First-principles data

Formula; Symmetry; Method; Daylight through a 10 nm film [%]; Width of hyperbolic range [eV]; Mean interband ε2 from 800 to 2500 nm
Sr₂YScS₄; P2/m; r²SCAN; 87; 0.00; 4.1
Sc₂HfInC; P4/mmm; r²SCAN; 21; 0.00; 3.8
HgSbAs; R3m; r2SCAN+rVV10; 20; 0.00; 3.9
La6Si2BiTe3; C2/m; r2SCAN+rVV10; 44; 0.00; 5.2
Ca₅Cu₂Au; I4/mcm; r²SCAN; 46; 0.00; 37
CsRb2HfBr8; P2/m; r2SCAN+rVV10; 98; 1.46; 0.00
Sr2InBiN; P4/mmm; r2SCAN+rVV10; 26; 0.53; 7.4
Rb₈PaO₆; R-3; r2SCAN+rVV10; 86; 0.62; 0.09
Sr2CaGa2; R-3m; r²SCAN; 33; 0.00; 22
Ce2PaO6; P-3m1; r²SCAN; 92; 0.00; 0.62
Rb₂YbNb₂O₇; I4/mmm; r²SCAN; 93; 0.44; 0.84
BaTa₅O₈; P4/m; r²SCAN; 42; 0.00; 3.2
SrNiSi; Pnma; r²SCAN; 43; 0.00; 33
Ca₃Au; Cmcm; r²SCAN; 53; 0.00; 28
AgSe; C2/c; r²SCAN; 45; 0.50; 10
Ba₂SrCaAu; P4/mmm; r²SCAN; 63; 0.00; 29